Computed values

Cu5Al4 (space group I4/mmm)
functional: DFT-r2SCAN
average volume per atom: 13 Å³/atom

FeCrF6 (space group R-3), at 300 K
functional: r²SCAN+U
frequency at which the normalised accumulated lattice thermal conductivity reaches 50%: 81 cm-1
frequency at which the normalised accumulated lattice thermal conductivity reaches 90%: 253 cm-1